hybrid DFT (HSE06) run on La2PdPtBi2 (R3m) finished: volume of the conventional unit cell (hexagonal axes) = 494.5 Å³, number of atoms in the cell = 18
B3LYP run on monoclinic Br2 Ca1 H4 S2 (No. 12) finished: unit cell volume (18 atoms) = 464.5 Å³, volume per atom = 25.80 Å³
rev-vdW-DF2 run on alpha-BeCl2 finished: conventional cell volume (12 atoms) = 260.6 Å³
DFT (PBE) run on La2NAs (P3m1) finished: unit cell volume (4 atoms) = 118.3 Å³
DFT (PBE) run on tetragonal yttrium tantalum oxide (YTaO4) (No. 119) finished: conventional cell volume = 177.9 Å³, number of atoms in the cell = 12
PET-MAD-S 1.6 (machine-learned potential) run on tetragonal cesium lithium fluoride (CsLi2F3) (No. 139) finished: unit cell volume = 161.0 Å³, number of formula units Z = 2, volume per atom = 13.41 Å³
MS2 run on tetragonal Ag1 Ca1 Ge1 Si2 (No. 107) finished: volume of the unit cell = 194.1 Å³, number of atoms in the cell = 10
DFT (r2SCAN) run on Ba5Sr3 (Cmmm) finished: conventional cell volume (16 atoms) = 979.4 Å³
DFT (PBEsol) run on cubic perovskite CsSrCl3 finished: volume of the unit cell = 176.5 Å³, number of atoms in the cell = 5
hybrid DFT (HSE06) run on monoclinic Ta4CuAgGa2 intermetallic (No. 6) finished: cell volume V = 133.4 Å³, number of formula units Z = 1
hybrid DFT (HSE06) run on AcBiAl2O6 (Pmc21) finished: cell volume V (Z = 2) = 224.6 Å³
r2SCAN+rVV10 run on monoclinic gallium hafnium chloride (GaHfCl5) (No. 15) finished: unit cell volume = 794.6 Å³, number of atoms in the cell = 28
DFT (PBEsol) run on Ag2Cu2BiSb (P-4m2) finished: cell volume = 118.1 Å³, number of formula units Z = 1
DFT (r2SCAN) run on trigonal yttrium tungsten nitride (Y3WN5) (No. 152) finished: volume of the conventional unit cell (Z = 3) = 387.4 Å³
CAM-B3LYP run on Sr2HfO4 (Pbam) finished: volume of the conventional unit cell (Z = 2) = 209.4 Å³
r2SCAN+rVV10 run on CsVSe2 (P-1) finished: unit cell volume (8 atoms) = 264.1 Å³
DFT (r2SCAN) run on hexagonal scandium cobalt silicide (ScCoSi) (No. 189) finished: cell volume V (9 atoms) = 133.5 Å³
PET-OMat-S (machine-learned potential) run on Ni2SiO4 (Fd-3m) finished: conventional cell volume (56 atoms) = 535.6 Å³
HSE06+D3 run on triclinic C10H10Cl2HgN6O2 (No. 2) finished: unit-cell volume = 350.7 Å³, number of formula units Z = 1
DFT (PBEsol) run on Fr2CsK3I6 (C2/m) finished: volume of the unit cell (24 atoms) = 1199 Å³
SevenNet-l3i5 (machine-learned potential) run on NaCl-type LiH finished: conventional cell volume = 64.37 Å³, number of formula units Z = 4, volume per atom = 8.047 Å³
rVV10 run on C6H6IAs (P21/m) finished: unit cell volume (Z = 2) = 375.7 Å³, volume per atom = 13.42 Å³
DFT (r2SCAN) run on trigonal B2 Bi1 H1 O5 (No. 144) finished: volume of the conventional unit cell (27 atoms) = 258.9 Å³, volume per atom = 9.590 Å³
vdW-DF-cx run on hexagonal lithium copper sulfide (LiCuS) (No. 194) finished: volume of the unit cell = 86.82 Å³, number of formula units Z = 2